Calculated properties

Bi4Br2Ir [C2/m]
functional: r2SCAN+rVV10
mean Bader atomic volume of iridium: 21.3 Å³
mean Bader atomic volume of bismuth: 30.8 Å³
mean Bader atomic volume of bromine: 37.1 Å³

Ni5Pu [P6/mmm]
functional: r²SCAN
magnitude of the Pu spin magnetic moment with spin-orbit coupling: 4.39 μB
magnitude of the Ni spin magnetic moment with spin-orbit coupling: 0.51 μB
spin contribution to the total magnetic moment with SOC: 2.73 μB per formula unit

F4SnSr [P4/mmm]
functional: r²SCAN
remark: has imaginary modes; without LO-TO splitting
maximum zone-center phonon frequency (no LO-TO splitting): 340 cm⁻¹

CoInY2 [P4/mmm]
functional: r²SCAN
V/N: 23 Å^3/atom

RhTaTiW [P4mm]
functional: r²SCAN
interband ε2 at 0.5 eV: 73
interband ε2 at 0.75 eV: 63
interband ε2 at 1 eV: 53
interband ε2 at 1.25 eV: 47
interband ε2 at 1.5 eV: 42
interband ε2 at 2 eV: 33

LuO3Y [C2]
functional: r²SCAN
remark: signs depend on the cell's orientation
piezo coefficient d34: -0.2 pC/N
piezo coefficient d36: 0.0 pC/N

F7La5O4 [C2]
functional: r²SCAN
electron density-of-states effective mass: 5.6 mₑ
conduction band effective density of states Nc at room temperature: 3.3e+20 cm^-3
E_CB2 − E_CB1: 0.05 eV
hole effective mass: 4.0 mₑ
DOS effective mass m*_DOS (holes): 4.9 mₑ
Nv at room temperature: 2.7e+20 cm^-3

PtS6Zr2 [P-31m], (0001) plane strained biaxially by +2%
functional: M06-2X
calculated band gap: 4.3 eV

scandium(III) selenide (Sc2Se3) [R-3m], at 600 kelvin
functional: r2SCAN+rVV10
frequency ω at which the normalized cumulative κL reaches 50%: 57 cm⁻¹
frequency ω at which the normalized cumulative κL reaches 90%: 109 cm⁻¹

C-type yttrium oxide, H_i–Ca_Y complex
functional: r²SCAN
E_bind for Ca_Y^- + H_i^+ → (Ca_Y–H_i)^0 (positive = bound): 0.47 eV
E_bind for Ca_Y^- + H_i^- → (Ca_Y–H_i)^2- (positive = bound): -0.28 eV

F8Sc2Sr [C2/m], at 300 kelvin
functional: r²SCAN
phonon frequency at 50% of cumulative κ_lat (grain size 100 nm): 99 cm⁻¹
phonon frequency at 90% of cumulative κ_lat (grain size 100 nm): 310 cm⁻¹

nickel metasilicate (NiSiO3) [C2/c], at 600 kelvin
functional: r2SCAN+U
median mean free path of heat-carrying phonons: 5.2 nm
median group velocity vg of the heat carriers: 3.4 km/s
median lifetime of the phonons responsible for heat conduction: 1.6 ps